Simulation summary

With optB88-vdW, we obtain for Zr6AlGa2C3 [C2/m, monoclinic] a volume of the unit cell (24 atoms) of 412.5 Å³.
Calculations on Pd5Ge [C2/m, monoclinic] with HISS yield a volume of the unit cell of 178.4 Å³ and a number of formula units Z of 2.
With PBEsol, we obtain for LaTeI [P4/nmm] a volume of the unit cell of 198.1 Å³ and a number of formula units Z of 2.
Calculations on NaCaYH6 [P-6] with r²SCANh yield a volume of the unit cell (Z = 1) of 101.9 Å³.
Calculations on Cu2InGaO4 [R-3m, rhombohedral] with r²SCAN+D3(BJ)-ATM yield a volume of the unit cell (hexagonal axes) of 584.5 Å³ and a number of formula units Z of 6.
Calculations on Au3PSe4 [Pmn2_1, orthorhombic] with r2SCAN yield a volume of the unit cell of 395.9 Å³ and a number of formula units Z of 2.
Calculations on SrFe2PAs [I4mm, tetragonal] with r²SCAN-L yield a volume of the unit cell (10 atoms) of 172.8 Å³ and a volume per atom of 17.28 Å³.
With PBEsol, we obtain for LaB6 [Pm-3m, cubic] a volume of the unit cell (7 atoms) of 70.39 Å³.
Calculations on MgB2O(OH)6 [P42/n] with r2SCAN yield a volume of the unit cell (Z = 4) of 470.4 Å³.
With PBE, we obtain for CdHgSTe [Cm, monoclinic] a volume of the unit cell of 253.8 Å³ and a number of atoms in the cell of 8.
Calculations on alumotantite (AlTaO4) with r2SCAN yield a volume of the unit cell (Z = 4) of 240.2 Å³ and a volume per atom of 10.01 Å³.
With PBE0, we obtain for ScGa3O6 [Pna2_1, orthorhombic] a volume of the unit cell (40 atoms) of 434.8 Å³.
With GFN1-xTB (tight binding), we obtain for B3N2P [I-4m2] a volume of the unit cell of 93.57 Å³, a number of atoms in the cell of 12 and a volume per atom of 7.798 Å³.
With LDA, we obtain for SrZrO2Se [P4/mmm] a volume of the unit cell (5 atoms) of 90.58 Å³.
Calculations on Co2Ni2GeSi3 [Pm, monoclinic] with PBEsol yield a volume of the unit cell of 95.52 Å³, a number of formula units Z of 1 and a volume per atom of 11.94 Å³.
With r2SCAN, we obtain for wolframite-type InVO4 a volume of the unit cell (12 atoms) of 132.3 Å³.
Calculations on Hf2Pt3In2 [I4/mmm] with r2SCAN yield a volume of the unit cell of 273.1 Å³, a number of formula units Z of 2 and a volume per atom of 19.51 Å³.
Calculations on SnSO4 [Pnma] with r²SCAN+rVV10 yield a volume of the unit cell of 331.3 Å³ and a number of atoms in the cell of 24.
With WC, we obtain for PtAsS [P2_13, cubic] a volume of the unit cell (12 atoms) of 211.3 Å³.
With r2SCAN, we obtain for Cr5Rh [P4/mmm, tetragonal] (remark: doubtful) a volume of the unit cell (6 atoms) of 79.29 Å³ and a volume per atom of 13.21 Å³.
With AM05+SOC, we obtain for rutile SnO2 a volume of the unit cell (Z = 2) of 73.46 Å³.
With r2SCAN, we obtain for Sr2ZrTaO6 [Fm-3m, cubic] a volume of the unit cell of 547.1 Å³, a number of formula units Z of 4 and a volume per atom of 13.68 Å³.
Calculations on Hg5S2Se3 [I-4m2] with Stillinger-Weber (force field) yield a volume of the unit cell of 537.7 Å³ and a number of formula units Z of 2.
Calculations on Y3MgN [Pm-3m, cubic] with r2SCAN yield a volume of the unit cell of 116.1 Å³, a number of formula units Z of 1 and a volume per atom of 23.22 Å³.
With PET-OMAD-S (machine-learned potential), we obtain for hexagonal diamond Si [P63/mmc] a volume of the unit cell of 80.12 Å³ and a number of atoms in the cell of 4.
With r2SCAN, we obtain for BaIrPd2Ga4 [R-3m, rhombohedral] a volume of the unit cell (hexagonal axes) of 466.1 Å³ and a number of atoms in the cell of 24.
With SCAN, we obtain for LuAuGe [P63mc] a volume of the unit cell of 115.8 Å³ and a number of atoms in the cell of 6.
Calculations on MoCrC2Te2 [P2/m, monoclinic] with PET-OMat-S (machine-learned potential) yield a volume of the unit cell (Z = 1) of 100.1 Å³.
Calculations on HgIn2Te4 [I-42m, tetragonal] with WC yield a volume of the unit cell of 481.7 Å³ and a number of formula units Z of 2.
Calculations on ThSn2 [Cmcm] with PBE yield a volume of the unit cell (Z = 4) of 342.7 Å³ and a volume per atom of 28.56 Å³.
With vdW-DF, we obtain for Ti [P6/mmm] a volume of the unit cell (3 atoms) of 52.78 Å³.
With PW91, we obtain for cristobalite-like BPO4 a volume of the unit cell (Z = 2) of 127.2 Å³ and a volume per atom of 10.60 Å³.